Computed values

[r2SCAN+rVV10] dehydroxylated pyrophyllite (Al2Si4O11) [P-1]: vibrational entropy at 50 K = 12 J/(mol K), vibrational entropy at 100 K = 46 J/(mol K), vibrational entropy at 200 K = 136 J/(mol K), vibrational entropy at 298 K = 223 J/(mol K), vibrational entropy at 600 K = 439 J/(mol K), vibrational entropy at 1000 K = 632 J/(mol K)